Formula; Symmetry; Theory; Result
D1a WNi4; -; PET-OMAD-S (machine-learned potential); "conventional cell volume (10 atoms) 112.8 Å³; volume per atom 11.28 Å³"
NiPdAl2; P2_1; DFT (PBEsol); "unit-cell volume 105.6 Å³; number of formula units Z 2; volume per atom 13.20 Å³"
Y2CoAl8; P4/mmm; r²SCAN+rVV10; "unit cell volume 194.8 Å³; number of atoms in the cell 11"
Ga4PAs3; Cm; DFT (PBE); "conventional cell volume 367.5 Å³; number of formula units Z 2; volume per atom 22.97 Å³"
Nb3I7; Cmce; r²SCAN+rVV10; "volume of the conventional unit cell 2788 Å³; number of formula units Z 8; volume per atom 34.85 Å³"
Hf2SnO5; Pca21; r2SCAN meta-GGA; "unit-cell volume 420.5 Å³; number of atoms in the cell 32; volume per atom 13.14 Å³"
In4P3As; Cm; PET-OMat-S (machine-learned potential); "cell volume 435.4 Å³; number of formula units Z 2; volume per atom 27.21 Å³"
Ru6In5P; Immm; PET-OMat-S (machine-learned potential); "unit cell volume 389.6 Å³; number of formula units Z 2"
Zr2Ta2AgAu; P4mm; r²SCAN+SOC; unit cell volume (Z = 1) 114.8 Å³
TlScMo2O8; P-3m1; r2SCAN meta-GGA; "cell volume V 217.3 Å³; number of formula units Z 1; volume per atom 18.11 Å³"
Sc5SnS4; I4/m; PET-OMat-S (machine-learned potential); "unit cell volume 388.5 Å³; number of formula units Z 2"
B20 cobalt monosilicide; P2_13; DFT (PBE); "unit cell volume 86.96 Å³; number of formula units Z 4; volume per atom 10.87 Å³"